According to TM, Sb substituting for Ti in Ti2InN (P63/mmc) (1 in 16) has a density of states within about 0.4 eV of the Fermi level of 0.549 states/eV per atom.
According to r2SCAN, Zn3(AsO4)2·4H2O (P-1, no. 2) (absolute temperature 300 K) has a cubic forces at classical thermal displacements percent of harmonic of 19.
At the HSE06 level, TlSnBrF2 (P21/m, no. 11) shows a calculated band gap of 3.44 eV.
At the BLYP level, PbCdSn2Te4 (P-1, no. 2) shows a calculated gap between filled and empty levels of 0.037 eV.